DFT results

optB88-vdW run on CaPdCd in Pnma (remark: doubtful: it includes the strain energy of another functional's geometry) finished: E_f = -0.65 eV atom⁻¹
r²SCAN run on Ti6Ga2C in P4/mmm finished: percent change in lattice parameter a per 1% change in volume = 0.30, % change in c per 1% change in cell volume = 0.40
r2SCAN with HSE06 band edges run on Er on top of CdTe(001) (remark: this method failed a lab check: a barrier's change between two contacts on one III–V crystal; this method failed a lab check: a barrier's change between two nitrides or other such compounds on Si or Ge; 4f levels left out) finished: Schottky barrier Φn = -0.274 eV, Schottky barrier Φp = 1.52 eV
HSE06 + SOC run on BeGeAsP in I212121, valence-band holes finished: Seebeck coefficient α for a doping density of 1e+18/cm³ at 600 K = 554 uV/K, Seebeck coefficient α for a doping density of 1e+19/cm³ at 600 K = 360 uV/K, Seebeck coefficient α for a doping density of 1e+20/cm³ at 600 K = 188 uV/K, Seebeck coefficient α for a doping density of 1e+21/cm³ at 600 K = 71 uV/K